r2SCAN predicts that tetragonal TiPdBi [I4/mmm, #139] has an ε′(633 nm) of 0.18 and an imaginary permittivity ε″ at 633 nm of 15.
r2SCAN gives tetragonal Ba₂Mg₄Ge₃Bi [P4̄m2, #115] an ε′(633 nm) of 14 and an imaginary permittivity ε″ at 633 nm of 13.
r2SCAN gives tetragonal Sr₂Au₅Ga₂ [P4/mmm, #123] an ε′(633 nm) of -8.4 and an imaginary permittivity ε″ at 633 nm of 10.
r2SCAN+rVV10 predicts that La2PSe [R-3m] has an ε′(633 nm) of 4.6 and an imaginary permittivity ε″ at 633 nm of 0.92.
r2SCAN predicts that cubic TlCu₃S₃ [Pm3̄n, #223] has an ε′(633 nm) of 2.7 and an imaginary permittivity ε″ at 633 nm of 1.5.
r2SCAN+rVV10 predicts that tetragonal Ba₄AuZn [P4/mmm, #123] has an ε′(633 nm) of -5.0 and an imaginary permittivity ε″ at 633 nm of 8.7.
r2SCAN+rVV10 gives trigonal Y₃BiSe₂ [P3̄m1, #164] an ε′(633 nm) of 0.08 and an imaginary permittivity ε″ at 633 nm of 7.1.
r2SCAN gives tetragonal Zr₂Rh₂In [P4/mbm, #127] an ε′(633 nm) of 5.5 and an imaginary permittivity ε″ at 633 nm of 20.
r2SCAN gives Sc3Au2Zn4 [C2/m] an ε′(633 nm) of -5.4 and an imaginary permittivity ε″ at 633 nm of 14.
r2SCAN gives orthorhombic CaLaPt₂ [Amm2, #38] an ε′(633 nm) of 4.6 and an imaginary permittivity ε″ at 633 nm of 17.
r2SCAN predicts that tetragonal La₂Pd₄InP₃ [P4̄m2, #115] has an ε′(633 nm) of 4.9 and an imaginary permittivity ε″ at 633 nm of 14.
r2SCAN predicts that Ti2Au3Zn3 [R3m] has an ε′(633 nm) of 1.5 and an imaginary permittivity ε″ at 633 nm of 12.
r2SCAN gives monoclinic Ca₃Pd₄Bi₂ [C2/m, #12] an ε′(633 nm) of -1.8 and an imaginary permittivity ε″ at 633 nm of 17.
r2SCAN gives tetragonal Mg₂IrBi [P4/mmm, #123] an ε′(633 nm) of -11 and an imaginary permittivity ε″ at 633 nm of 15.
r2SCAN gives orthorhombic BaGa₂Al₄ [Cmmm, #65] an ε′(633 nm) of -7.9 and an imaginary permittivity ε″ at 633 nm of 33.
r2SCAN predicts that tetragonal HfPtAu [P4/nmm, #129] has an ε′(633 nm) of 13 and an imaginary permittivity ε″ at 633 nm of 9.7.